Calculated properties

Within DFT-r2SCAN, tetragonal RbGdF4 (rubidium gadolinium fluoride) [P4/mmm, #123] is found to have a magnetization of 0.81 T.

La2AgIn [Fm-3m] was studied in DFT-r2SCAN, where its plasma frequency equals 2.65 eV, its root mean square (RMS) electron velocity on the Fermi surface equals 3.16 ×10⁵ m/s, its bulk resistivity × electron mean free path equals 27.1 ×10⁻¹⁶ Ω m² and its spin polarization of the current equals -20 %.

cubic Ag7Sn intermetallic [Fm-3m, #225] was studied in r2SCAN+SOC, where its atomic volume equals 18.0 A^3/atom.

Within r2SCAN+rVV10, cubic Mn4Rh4Co3IrSi4 [P-43m, #215] is found to have a calculated VBM–CBM gap of 0.00 eV.

Within Tersoff (force field), hexagonal-diamond germanium (-2% strain applied along the [1-100] axis) is found to have a lowest zone-center optical phonon frequency (negative if imaginary) of 111.7 cm⁻¹.

Within DD-RSH-CAM, Te vacancy in InSiTe3 [P-31m] (remark: further charges may be stable) is found to have a transition level ε(2+/0) measured from the VBM of 0.34 eV and a transition level ε(2+/0) measured down from the CBM of 0.70 eV.

monoclinic KNaZn3O4 (potassium sodium zinc oxide) [Cm, #8] was studied in DFT-PBEsol, where its atomic volume equals 13.4 A^3/atom.

Al5AsSb4 [R3m] (at 1.5 GPa) was studied in r2SCAN+D3(BJ), where its atomic volume equals 27.1 A^3/atom.

Ba2Ni2Pt [P-3m1] was studied in DFT-HSE06, where its E_form equals -0.30 eV per atom.

orthorhombic Ti6NbSn intermetallic [Amm2, #38] was studied in DFT-r2SCAN, where its modulus of elasticity in shear equals 43.0 GPa, its Young's modulus equals 115 GPa, its negative ratio of transverse to axial strain equals 0.33, its mass per unit volume equals 5.81 g/cm^3, its bulk modulus −V(∂P/∂V) equals 113 GPa and its universal elastic anisotropy index equals 1.8.

rhombohedral TlBaSBr [R3m, #160] was studied in DFT-HSE06, where its calculated VBM–CBM gap equals 3.42 eV.

Within DFT-r2SCAN, monoclinic La6Co3Ag intermetallic [P2_1/m, #11] is found to have a N(E_F) of 0.66 per eV per atom.

ZrNi3 on SiGe(110) was studied in r2SCAN with HSE06 band edges (remark: this method failed its lab check), where its Schottky barrier height for electrons equals 0.50 eV and its Schottky barrier height for holes equals 0.54 eV.

Within DFT-r2SCAN, Ba4CuAu3 [Pmm2] (remark: metallic, and in good metals electrons carry most of the heat) is found to have a K/G of 2.31, a longitudinal speed of sound of 2.49 km s⁻¹, a shear wave velocity of 1.30 km s⁻¹, a mean sound speed of 1.46 km s⁻¹, a Debye temperature (Θ_D) of 135 K and a glass limit of κ_lat of 0.27 W/m·K.

A bismuth vacancy (V_Bi) in orthorhombic Ba2CaBi2 intermetallic [Cmc2_1, #36] (Wyck. 4a, frac. coords. 0 0.18 0.74) was studied in r2SCAN+rVV10 with HSE06 band edges, where its spectral width of the emission at room temperature (e⁻ capture, initial q = +2) equals 0.26 eV.

Within DFT-HSE06, tetragonal dichromium carbide [I4/mcm, #140] is found to have a density of states within about 0.4 eV of the Fermi energy of 0.518 states/eV per atom.

Within r2SCAN+rVV10, monoclinic La2NiSnS6 (lanthanum nickel tin sulfide) [P2_1/m, #11] is found to have an atomic volume of 20.7 A^3/atom.

Within DFT-r2SCAN, Ca5PdAu2 [Pbam] is found to have a ρλ product along the least favorable axis of 38.0 ×10⁻¹⁶ Ω m².

cubic Fe13Ge3 (iron germanide) [Pm-3m, #221] was studied in DFT-HSE06, where its density of states within about 0.4 eV of the Fermi energy equals 0.338 states/eV per atom, its spin polarisation in the vicinity of the Fermi level equals -31.36 % and its highest spin moment of any atom equals 3.116 μB.

Within DFT-r2SCAN, orthorhombic Ba2NbO3N [Cmcm, #63] is found to have an average Bader volume of Ba of 23.8 Å3, an average Bader volume of Nb of 9.3 Å3, an average Bader volume of O of 14.7 Å3 and an average Bader volume of N of 13.4 Å3.

Within r2SCAN with HSE06 band edges, the Eu/Ga2AsP(001) contact (remark: this method failed a lab check: a barrier's change between two contacts on one III–V crystal; this method failed a lab check: a barrier's change between two nitrides or other such compounds on Si or Ge) is found to have a Schottky barrier height for electrons of 0.672 eV and a Schottky barrier height for holes of 1.14 eV.

tetragonal RhPd12Au3 intermetallic [P4/mmm, #123] was studied in DFT-r2SCAN, where its atomic volume equals 15.4 A^3/atom.

monoclinic CoPd2Se6 (cobalt palladium selenide) [C2/m, #12] was studied in r2SCAN+rVV10, where its ρλ product along the least favorable axis equals 76.5 ×10⁻¹⁶ Ω m².

Within OFR2, CdAu5P [P4/mmm] is found to have an atomic volume of 17.9 A^3/atom.